We ran HSE06 on ScHfTaO6 (P42nm) and found that its ε∞ is 4.31, its index of refraction is 2.08, its birefringence is 0.109, its reflectance in the transparent region below the gap is 0.123 and its clamped-ion polarisability is 13.6 Å³ per formula unit. We ran HSE06 on copper silver sulfide (Cmcm) and found that its ε∞ is 7.61, its index of refraction is 2.76, its birefringence is 0.156, its reflectance in the transparent region below the gap is 0.219 and its clamped-ion polarisability is 9.03 Å³ per formula unit. When LaAg5F8 (I-4m2) is calculated with r²SCAN (remark: has imaginary modes), the ε∞ is 3.29, the ionic part of the relative permittivity is 7.52, the index of refraction is 1.82, the birefringence is 0.007, the reflectance in the transparent region below the gap is 0.084 and the clamped-ion polarisability is 22.1 Å³ per formula unit. We ran HSE06 on Zn2Mn3O8 (C2/m) and found that its ε∞ is 5.65, its index of refraction is 2.38, its birefringence is 0.432, its reflectance in the transparent region below the gap is 0.166 and its clamped-ion polarisability is 19.3 Å³ per formula unit. We ran r²SCAN+U and HSE06 on Cs2TlVF6 (R-3m) and found that its ε∞ is 2.56, its ionic part of the relative permittivity is 8.57, its index of refraction is 1.60, its birefringence is 0.002, its reflectance in the transparent region below the gap is 0.053 and its clamped-ion polarisability is 16.1 Å³ per formula unit. We ran HSE06 on Hf3SiO8 (P-43m) and found that its ε∞ is 4.17, its index of refraction is 2.04, its birefringence is 0.000, its reflectance in the transparent region below the gap is 0.117 and its clamped-ion polarisability is 15.3 Å³ per formula unit. We ran r²SCAN+U+rVV10 and HSE06 on FeSb(PO4)2 (P21/m) and found that its ε∞ is 3.65, its ionic part of the relative permittivity is 11.0, its index of refraction is 1.91, its birefringence is 0.191, its reflectance in the transparent region below the gap is 0.098 and its clamped-ion polarisability is 16.7 Å³ per formula unit. We ran HSE06 on CsHf2Br9 (P2/c) and found that its ε∞ is 3.45, its index of refraction is 1.86, its birefringence is 0.046, its reflectance in the transparent region below the gap is 0.090 and its clamped-ion polarisability is 42.5 Å³ per formula unit. We ran HSE06 on LiAsF6·3H2O (P63mc) and found that its ε∞ is 1.97, its index of refraction is 1.40, its birefringence is 0.026, its reflectance in the transparent region below the gap is 0.028 and its clamped-ion polarisability is 9.15 Å³ per formula unit. We ran HSE06 on cadmium monoxide (P63/mmc) and found that its ε∞ is 4.62, its index of refraction is 2.15, its birefringence is 0.044, its reflectance in the transparent region below the gap is 0.133 and its clamped-ion polarisability is 4.00 Å³ per formula unit. Experiment gives CdO (cubic, Fm-3m) an electronic permittivity of 5.3. Experiment gives CdO (rock salt) a refractive index of 2.49. We ran r²SCAN on NaLi2BP2O8 (P-1) and found that its ε∞ is 2.42, its ionic part of the relative permittivity is 3.45, its index of refraction is 1.56, its birefringence is 0.036, its reflectance in the transparent region below the gap is 0.047 and its clamped-ion polarisability is 11.3 Å³ per formula unit. When Mn2TiO4 (P4322) is calculated with HSE06, the ε∞ is 4.57, the index of refraction is 2.14, the birefringence is 0.007, the reflectance in the transparent region below the gap is 0.132 and the clamped-ion polarisability is 10.6 Å³ per formula unit. When La4Si2O7S3 (I41/amd) is calculated with r²SCAN, the ε∞ is 4.76, the ionic part of the relative permittivity is 13.3, the index of refraction is 2.18, the birefringence is 0.019, the reflectance in the transparent region below the gap is 0.138 and the clamped-ion polarisability is 35.4 Å³ per formula unit. We ran r²SCAN on Ca5V3O12F (P-1) and found that its ε∞ is 3.38, its ionic part of the relative permittivity is 7.82, its index of refraction is 1.84, its birefringence is 0.024, its reflectance in the transparent region below the gap is 0.087 and its clamped-ion polarisability is 29.8 Å³ per formula unit. We ran r²SCAN and r²SCAN+rVV10 on CaSn2S5 (Pmmn) and found that its ε∞ is 5.12, its ionic part of the relative permittivity is 5.58, its index of refraction is 2.26, its birefringence is 0.075, its reflectance in the transparent region below the gap is 0.150 and its clamped-ion polarisability is 29.6 Å³ per formula unit. When tetrapotassium orthosilicate (P21/c) is calculated with HSE06, the ε∞ is 2.41, the index of refraction is 1.55, the birefringence is 0.008, the reflectance in the transparent region below the gap is 0.047 and the clamped-ion polarisability is 12.0 Å³ per formula unit. When Ca2Al(SO4)2ClF2·4H2O (I4/m) is calculated with r²SCAN, the ε∞ is 2.35, the ionic part of the relative permittivity is 4.35, the index of refraction is 1.53, the birefringence is 0.056, the reflectance in the transparent region below the gap is 0.044 and the clamped-ion polarisability is 23.1 Å³ per formula unit. When SrZnMnF6 (P312) is calculated with HSE06, the ε∞ is 2.10, the index of refraction is 1.45, the birefringence is 0.025, the reflectance in the transparent region below the gap is 0.034 and the clamped-ion polarisability is 8.50 Å³ per formula unit. When K5NaCe2(SO4)6 (C2/m) is calculated with HSE06, the ε∞ is 2.44, the index of refraction is 1.56, the birefringence is 0.044, the reflectance in the transparent region below the gap is 0.048 and the clamped-ion polarisability is 42.0 Å³ per formula unit. When AcGaO3 (R-3c) is calculated with r²SCANh, the ε∞ is 4.31, the lowest optical phonon frequency at Γ is 48 1/cm and the top of the phonon spectrum at Γ with the LO–TO correction applied is 733 1/cm. When LaPO4 (P21/c) is calculated with PBEsol, the ε∞ is 3.63.